| formula | method | interface energy [J/m2] |
|---|---|---|
| film of NbRh3 on Ge(001) | r2SCAN meta-GGA | 0.45 |
| film of Hf2Ni on 3C-SiC(001) | r2SCAN meta-GGA | 1.21 |
| film of LaPd5 on Si(001) | r2SCAN meta-GGA | -1.08 |
| film of TaPt3 on ZnO(0001) | r2SCAN meta-GGA | 1.29 |
| film of Nb4N5 on 4H-SiC(0001) | r2SCAN meta-GGA | 0.47 |
| film of TiSi on 6H-SiC(0001) | r2SCAN meta-GGA | 1.90 |
| film of TaGe2 on α-Ga2O3(0001) | r2SCAN meta-GGA | 1.90 |
| film of NiSi on AlSb(110) | r2SCAN meta-GGA | 0.926 |
| film of La5Si3 on Si(111), with segregated H | r2SCAN meta-GGA | -0.16 |
| film of YZn on ZnO(000-1) | r2SCAN meta-GGA | -4.44 |
| film of Pt3Zn on Si(001) | r2SCAN meta-GGA | -1.38 |
| film of NiSi2 on Ga2AsP(110) | r2SCAN meta-GGA | 0.97 |
| film of HfRh3 on Ga2AsP(110) | r2SCAN meta-GGA | 0.11 |
| film of Ti4P3 on 6H-SiC(000-1) | r2SCAN meta-GGA | 2.03 |
| Ti3SiC2 on AlGaAs2(001) | r2SCAN meta-GGA | -0.61 |
| film of Nb on InAs(110) | r2SCAN meta-GGA | 0.0216 |